First-principles data

Mg2RuAg in P4/mmm by HSE12s → cell volume 64.10 Å³, number of formula units Z 1
Sn₂InCsTe₆ in P1 by r2SCAN meta-GGA → cell volume 413.0 Å³, number of formula units Z 1, volume per atom 41.30 Å³
AgNCO in Cmcm by r2SCAN+D4 → cell volume (Z = 4) 236.1 Å³, volume per atom 14.76 Å³
Zr₂STe₂Se in Cm by r2SCAN+D3(BJ) → cell volume 335.0 Å³, number of formula units Z 2
Al₆Rh₂CuCo₂Ru in Pmm2 by HSEsol → cell volume (12 atoms) 146.9 Å³
Ga₂EuB₂O₇ in Cmcm by PBE+U → cell volume (48 atoms) 583.7 Å³, volume per atom 12.16 Å³
V₂Hf₂SSe₇ in P3m1 by rev-vdW-DF2 (remark: doubtful: the cell isn't fully relaxed) → cell volume 264.1 Å³, number of formula units Z 1
Mg3ZnO4 in C2/m by DFT (PBEsol) → cell volume 150.9 Å³, number of formula units Z 2
SnSi₅C₆ in P3m1 by DFT (PBE) → cell volume 137.0 Å³, number of formula units Z 1, volume per atom 11.42 Å³
NaCl-type InTe by LAK → cell volume (8 atoms) 260.9 Å³
Ge₃S₂Se in Cmcm by PET-OMAD-S (machine-learned potential) → cell volume 481.9 Å³, number of formula units Z 4
RbHg2InSe4 in I222 by DFT (PBEsol) → cell volume 498.7 Å³, number of formula units Z 2
Ni₂Lu₂Te in P-6m2 by DFT (PBEsol) → cell volume (5 atoms) 102.5 Å³, volume per atom 20.50 Å³
wurtzite AlSb by SevenNet-0 (machine-learned potential) → cell volume 121.0 Å³, number of atoms in the cell 4
wolframite InTaO4 in P2/c by MACE-MPA-0+D3(BJ) (machine-learned potential) → cell volume 147.9 Å³, number of formula units Z 2
α-MoCl₃ by r2SCAN+rVV10 → cell volume 363.7 Å³, number of atoms in the cell 16
KBa2Fe6As6 in C2/m by DFT (PBE) → cell volume 609.6 Å³, number of atoms in the cell 30
Cs3NbSn3Sb2 in Cmcm by r2SCAN meta-GGA → cell volume 1514 Å³, number of formula units Z 4
SrBaF₂I₂ in P2₁/m by DFT (PBEsol) → cell volume 412.4 Å³, number of formula units Z 2
InY₃ in P6₃/mmc by r2SCAN meta-GGA → cell volume 233.4 Å³, number of atoms in the cell 8, volume per atom 29.17 Å³
Pt₃P in I-4 by DFT (PBE) → cell volume (32 atoms) 500.6 Å³
TaScCd₂O₆ in P2₁/c by r2SCAN meta-GGA → cell volume (20 atoms) 239.2 Å³
SnIn₂Se in Fdd2 by DFT (PBEsol) → cell volume (Z = 8) 1033 Å³
AgCr4NiSe8 in F-43m by PET-OMat-S (machine-learned potential) → cell volume (56 atoms) 1158 Å³, volume per atom 20.68 Å³
Ti2Co2Cu in P4/mbm by PET-OMat-S (machine-learned potential) → cell volume (Z = 2) 132.6 Å³
W₂Zr₂N₃ in C2/m by PET-OMat-S (machine-learned potential) → cell volume 175.4 Å³, number of formula units Z 2, volume per atom 12.53 Å³
Mg2Co2Sn in P4/mbm by HSE06 hybrid DFT (remark: doubtful: it relaxed to a cell whose proportions differ from the given one's by over 8%) → cell volume (Z = 2) 181.9 Å³
YAg₅Ba₂Se₅S in Cm by r2SCAN+rVV10 → cell volume 697.7 Å³, number of atoms in the cell 28
Rh₃Sb₄ in C2/m by DFT (PBE) → cell volume (Z = 2) 293.9 Å³, volume per atom 20.99 Å³
SnYb₂ in P6₃/mmc by r2SCAN meta-GGA → cell volume 168.0 Å³, number of formula units Z 2
Ru₂Zr₂La in I4/mmm by BEEF-vdW → cell volume (10 atoms) 229.4 Å³
TiNb₃CN₂ in Immm by HSE06 hybrid DFT → cell volume (14 atoms) 164.0 Å³